crystal  space group  functional  volume of the unit cell [Å³]  number of atoms in the cell
Sn4SSe3  C2/m, No. 12  DFT-r2SCAN  425.2  16